First-principles data

| Compound | Symmetry | Functional | Remark | Result |
|---|---|---|---|---|
| Ni3GeSb | P-6m2 | r2SCAN | - | total spin moment 0.00 μB per formula unit |
| Pt3In5 | I4/m | r2SCAN | - | magnetic moment 0.00 μB/formula unit |
| tantalum carbosulfide | P63/mmc | r2SCAN+rVV10 | - | net magnetic moment per f.u. 0.00 Bohr magnetons |
| Co7Cu | Fm-3m | PBEsol+SOC | another spin order may be lower | magnetic moment 10.84 μB/formula unit |
| Mn2Fe4Al3In3 | I4/mmm | r2SCAN+rVV10 | another spin order may be lower | total magnetic moment per formula unit 16.61 μB |
| K2Ag4Se3 | C2/m | HSE06 | - | magnetic moment 0.00 μB/formula unit |
| Ce3Si3N | Cmcm | r2SCAN | - | magnetic moment 3.29 μB/formula unit |
| Mn2Ir | I4/mmm | r2SCAN | - | magnetic moment per formula unit 0.00 μB |
| lanthanum beryllate | C2/c | r2SCAN | - | magnetic moment per formula unit 0.00 μB |
| SrNi2B2 | I4/mmm | r2SCAN | - | net magnetic moment per f.u. 0.00 Bohr magnetons |
| YCoGa | C2/m | r2SCAN | - | magnetic moment 0.00 μB/formula unit |
| ReCo2Si | Fm-3m | r2SCAN | another spin order may be lower | net magnetic moment 4.75 μB/formula unit |
| Zn2Te3O8 | C2/c | HSE06 | - | total magnetic moment 0.00 μB per formula unit |
| ScCoB2 | Pnma | r2SCAN | - | total magnetic moment per formula unit 0.00 μB |
| Y7Ge | P63/mmc | r2SCAN | the magnetic order is undecided | magnetic moment per formula unit 1.41 μB |
| Tl2SiTe3 | P21/c | r2SCAN+rVV10 | - | total spin moment 0.00 μB per formula unit |